| formula | method | remark | electron barrier height [eV] | hole barrier height [eV] |
|---|---|---|---|---|
| TiPdGe on N-terminated diamond(111) | r²SCAN with HSE06 band edges | this method failed its lab check | 3.03 | 2.27 |
| fcc Pd(100) contact to tetragonal La2O2Te(101) | r²SCAN+rVV10 with HSE06 band edges | this method failed a lab check: a barrier's change between two metals on one substrate | 1.41 | 1.20 |